Simulation summary

crystal  space group  system  functional  result
C₃H₆O  P2₁/c  pressurized to 1.5 GPa  r²SCAN+D3(BJ)  longest center-to-vertex distance in the O coordination polyhedron 1.217 Å; change in cell volume -10.05 %
IrRuO₄  Pmn2₁  biaxial ε_∥ = +2.4%, (001) plane  r2SCAN  longest center-to-vertex distance in the O coordination polyhedron 2.017 Å; ε_⊥ (normal to the (001) plane) -3.505 %